Calculated properties

Formula & Symmetry & Case & Method & Result \\
\hline
Ni5Mn & Cm, No. 8 & - & r²SCAN & μ_0M_s 1.28 T; spin polarization of the density of states at the Fermi level -68 % \\
Os4MnV5 & P4/mmm, No. 123 & - & r²SCAN & formation energy per atom -0.28 eV per atom \\
MnMgLa2O6 & C2/m, No. 12 & - & r2SCAN+U & K0 166 GPa \\
CdAg2GeS4 & I-42m, No. 121 & - & r²SCAN & elastic modulus c11 74.9 GPa; elastic modulus c12 56.3 GPa; elastic modulus c13 54.0 GPa; elastic modulus c33 77.7 GPa; elastic modulus c44 20.0 GPa; elastic modulus c66 25.3 GPa \\
Bi2Ca2O5 & P-1, No. 2 & - & r2SCAN shifted to the HSE06 gap & 589 nm refractive index along an indicatrix axis inclined at 24° to b 2.14; RI at 589 nm (32° from the c axis) 2.19; refractive index at 589 nm in a direction 33° from the a axis 2.23 \\
NiFr2H4 & I4/mmm, No. 139 & - & PET-MAD-S 1.6 (machine-learned potential) & elastic constant C44 5.07 GPa; Poisson's ratio νH in the Hill approximation 0.286; polycrystalline P-wave velocity 2.160 km s⁻¹; vt (polycrystal) 1.182 km s⁻¹; Debye temperature from elastic wave velocities 133.5 K \\
Si2Te3S & Cm, No. 8 & - & HSE06+SOC & 900 K intrinsic carrier concentration 2.5e+16 cm⁻³ \\
BiAu3La3SbPH3 & R3, No. 146 & - & HSEsol & elastic constant C33 109.4 GPa; elastic constant C44 51.41 GPa; largest normal-mode wavenumber at the simulation cell's Brillouin-zone center 1330 cm-1; mixing energy relative to La3Au3Bi2SbH3 and La3Au3SbP2H3 in the R3 structure -3.192 meV atom⁻¹; Poisson's ratio νH in the Hill approximation 0.267; polycrystalline P-wave velocity 3.848 km s⁻¹ \\
BaMnO4B & Pnma, No. 62 & - & r2SCAN+U & mean-field transition temperature TMF 102 K; ΘCW 102 K; spin-wave bandwidth 28 meV; spin-wave stiffness 2.8 meV Å²; exchange stiffness constant Aex 0.05 pJ/m \\
C & - & hydrogen diffusing interstitially, diamond-cubic, +1 charge state & CCSD(T) embedded in RPA+ & activation energy for 3D migration 0.17 eV \\
AlAcBaTe4 & P2_1/m, No. 11 & - & r2SCAN+rVV10 & E_hull 22 meV atom⁻¹; cohesive energy 4.33 eV per atom; density 5.86 g/cm³; spin-orbit-corrected formation energy per atom -1.487 eV per atom \\
Ga6Cu6Sc & Immm, No. 71 & - & r²SCAN & ⟨q_Bader⟩(Sc) 1.53 e; ⟨q_Bader⟩(Cu) -0.25 e; ⟨q_Bader⟩(Ga) -0.01 e \\
GeSe & R-3m, No. 166 & at 600 kelvin & r2SCAN+rVV10 & phonon thermal conductivity (κph) 2.8 W m-1 K-1; isotope-pure lattice thermal conductivity (LTC) 2.9 W m-1 K-1; κ_lat (grain size 100 nm) 2.2 W m-1 K-1; lattice thermal diffusivity αL 1.6 mm²/s; constant-volume heat capacity 1.72 MJ/(m³ K); heat-capacity-weighted anharmonic linewidth (% of frequency) 3.4 \\
NiY2As2 & P6_3/mmc, No. 194 & - & r²SCAN & formation energy per atom -1.42 eV per atom \\
ThGaLiCl6 & P-31c, No. 163 & - & r2SCAN+rVV10 & electric field gradient (EFG) Vzz at chlorine nuclei -3.31 ×10²¹ V/m²; EFG asymmetry (Cl) 0.90; Cl quadrupolar coupling constant CQ (absolute value) 6.53 MHz; highest-frequency Cl NQR line 3.68 MHz \\
Sc3Au4Zn2 & C2/m & - & r²SCAN & shortest Au–Zn distance 2.62 Å; shortest Sc–Au distance 2.81 Å \\
Al2Re & I4/mmm, No. 139 & - & r²SCAN & total magnetic moment per atom 0.28 μB/atom \\
Bi2Sr2O2Te3 & C2/m, No. 12 & - & r2SCAN+rVV10 & mean onsite force constant of the strontium atoms 85 N/m; mean onsite force constant of the bismuth atoms 133 N/m; mean onsite force constant of the oxygen atoms 131 N/m; mean onsite force constant of the tellurium atoms 62 N/m \\
AuBiO2 & P2_1/m, No. 11 & - & r²SCAN & average energy of the polar longitudinal-optic modes 31 meV \\
CeLaS2F2 & P4mm, No. 99 & - & r²SCAN & total magnetic moment per atom 0.17 μB/atom \\
Ru5TaZr4 & P4/mmm, No. 123 & - & r²SCAN & Zr 4d partial density of states at the Fermi level per eV per Zr atom 0.27; Ta 5d partial density of states at the Fermi level per eV per Ta atom 0.61; Ru 4d partial density of states at the Fermi level per eV per Ru atom 0.47 \\
BaEuCu2Te2F2 & P4mm & - & r²SCAN & conduction-band effective mass 0.37 mₑ \\
AgCs2SbCl6 double perovskite & Fm-3m, No. 225 & mobile holes (h⁺) & r2SCAN+SOC & Seebeck coefficient (1e+18 cm⁻³ doping, 600 K) 612 μV K⁻¹; Seebeck coefficient (1e+19 cm⁻³ doping, 600 K) 415 μV K⁻¹; Seebeck coefficient (1e+20 cm⁻³ doping, 600 K) 225 μV K⁻¹; Seebeck coefficient (1e+21 cm⁻³ doping, 600 K) 59 μV K⁻¹ \\
Ru4Sc3Th & R-3m, No. 166 & recoil-free γ-ray resonance absorption by ruthenium-99 & r²SCAN & mean IS (vs. metallic Ru) -0.20 mm/s \\